First-principles data

cesium potassium aluminum fluoride (Cs₂KAl₃F₁₂) (space group R3̄m) by HSE06 -> electronic permittivity 2.00, refractive index 1.42, birefringence 0.001, reflectance below the gap 0.030, electronic polarisability 16.2 Å³ per formula unit
ordered MoSe₁.₅S₀.₅ (space group P6̄m2) by r2SCAN+rVV10 and r2SCAN (remark: signs depend on the cell's orientation) -> piezoelectric stress coefficient (e22) 0.00 C/m²